Calculated properties

Calculations on BeLu$_2$P$_2$S [P-6m2, No. 187] with PBE yield a volume of the conventional unit cell of 143.2 Å³ and a number of formula units Z of 1.

Calculations on Ca$_4$YSe$_5$ [I4/mmm, No. 139] with PBEsol yield a volume of the conventional unit cell of 491.8 Å³ and a number of atoms in the cell of 20.

With r2SCAN, we obtain for PbSnS2 [P4/mmm] a volume of the conventional unit cell (4 atoms) of 102.6 Å³.

With r2SCAN, we obtain for LiNbO3-type ZnGeO$_3$ a volume of the conventional unit cell (hexagonal axes, Z = 6) of 285.9 Å³.

With PET-OMat-S (machine-learned potential), we obtain for CuScSeTe [R3m, No. 160] a volume of the conventional unit cell (hexagonal axes) of 329.0 Å³ and a number of formula units Z of 3.

With LDA, we obtain for TaAs [P63/mmc] a volume of the conventional unit cell of 83.58 Å³ and a number of formula units Z of 2.

With PBEsol, we obtain for Ag$_3$AsO$_4$ [P-43n, No. 218] a volume of the conventional unit cell of 226.3 Å³ and a number of atoms in the cell of 16.

With r²SCAN+U, we obtain for Zn4MnO5 [P3m1] a volume of the conventional unit cell (Z = 2) of 242.0 Å³ and a volume per atom of 12.10 Å³.

Calculations on CuPt-ordered In2PAs [R3m] with PBEsol yield a volume of the conventional unit cell (hexagonal axes, 12 atoms) of 321.5 Å³ and a volume per atom of 26.79 Å³.

Calculations on RhH2 [P63mc] with r2SCAN yield a volume of the conventional unit cell of 41.28 Å³, a number of atoms in the cell of 6 and a volume per atom of 6.880 Å³.

Calculations on Rh$_2$O$_3$(II) with PET-OMat-S (machine-learned potential) yield a volume of the conventional unit cell (20 atoms) of 208.4 Å³ and a volume per atom of 10.42 Å³.

With r2SCAN, we obtain for Sc$_4$MnRh$_5$ [P4/mmm, No. 123] a volume of the conventional unit cell (Z = 1) of 160.4 Å³ and a volume per atom of 16.04 Å³.

Calculations on CsLiZnTe$_2$ [I-4m2, No. 119] with PBEsol yield a volume of the conventional unit cell (Z = 2) of 301.8 Å³ and a volume per atom of 30.18 Å³.

Calculations on Ba7Th(BO3)6 [R-3] with r2SCAN yield a volume of the conventional unit cell (hexagonal axes, Z = 3) of 1503 Å³.

With r2SCAN, we obtain for CsLiCdS2 [P3m1] a volume of the conventional unit cell of 131.5 Å³ and a number of formula units Z of 1.

Calculations on CsLi$_2$Pt$_3$ [P6/mmm, No. 191] with PBE yield a volume of the conventional unit cell (6 atoms) of 115.1 Å³ and a volume per atom of 19.18 Å³.

With r2SCAN, we obtain for CoZn2In [Cmcm] a volume of the conventional unit cell of 255.7 Å³ and a number of atoms in the cell of 16.

With r2SCAN, we obtain for Ti$_4$Fe [I4/m, No. 87] a volume of the conventional unit cell of 153.4 Å³ and a number of atoms in the cell of 10.

Calculations on Mg3TcN4 [P-1] with r2SCAN yield a volume of the conventional unit cell of 161.4 Å³ and a number of formula units Z of 2.

Calculations on LiLa$_2$NbO$_6$ [P2$_1$/c, No. 14] with BEEF-vdW yield a volume of the conventional unit cell of 264.8 Å³, a number of atoms in the cell of 20 and a volume per atom of 13.24 Å³.

Calculations on LuZnGaO$_4$ [R3m, No. 160] with r²SCAN0 yield a volume of the conventional unit cell (hexagonal axes) of 247.8 Å³ and a number of atoms in the cell of 21.

With r²SCAN+rVV10, we obtain for PdIn$_2$GeTe$_5$ [P1, No. 1] a volume of the conventional unit cell of 1622 Å³ and a number of atoms in the cell of 54.

Calculations on chalcopyrite LiInS2 [I-42d] with PBEsol yield a volume of the conventional unit cell (Z = 4) of 358.5 Å³.

With r2SCAN, we obtain for Ti2MoGe2 [P4/mbm] a volume of the conventional unit cell (Z = 2) of 155.6 Å³.

With r2SCAN, we obtain for LiS$_2$ [P2$_1$/c, No. 14] a volume of the conventional unit cell of 448.6 Å³ and a number of formula units Z of 8.

With r2SCAN, we obtain for Y$_6$CuSe$_5$ [C2/m, No. 12] a volume of the conventional unit cell of 577.9 Å³ and a number of formula units Z of 2.

With optB86b-vdW, we obtain for BiSeCl [P6$_3$mc, No. 186] a volume of the conventional unit cell (Z = 2) of 178.0 Å³ and a volume per atom of 29.66 Å³.

Calculations on Ti$_2$FeAuCo$_2$Al$_2$ [P-4m2, No. 115] with SevenNet-l3i5 (machine-learned potential) (remark: not the ground state; doubtful: it relaxed to a cell whose proportions differ from the given one's by over 8%) yield a volume of the conventional unit cell of 106.6 Å³ and a number of atoms in the cell of 8.

Calculations on In2SiSe5 [C2221] with r²SCAN+rVV10 yield a volume of the conventional unit cell (32 atoms) of 889.3 Å³.

With PBEsol, we obtain for La$_4$ZrTi$_3$Si$_4$ [I-42m, No. 121] a volume of the conventional unit cell of 534.4 Å³, a number of atoms in the cell of 24 and a volume per atom of 22.27 Å³.

Calculations on InGaAs2 [P3m1] with PET-OMAD-S+D3(BJ) (machine-learned potential) yield a volume of the conventional unit cell (4 atoms) of 98.70 Å³.

Calculations on Na$_2$Cu$_2$MoO$_6$ [C2, No. 5] with PBEsol yield a volume of the conventional unit cell (Z = 2) of 268.2 Å³.